compound  symmetry  theory  cell volume per atom [A^3/atom]
Ta4MoMn  P4/mmm  r2SCAN  16.3
RhNi4  I4/mmm  PBEsol  11.1
Mn2IrPd2Be  Pm  r2SCAN  13.4
InAl3AsBi3  Amm2  HISS  30.4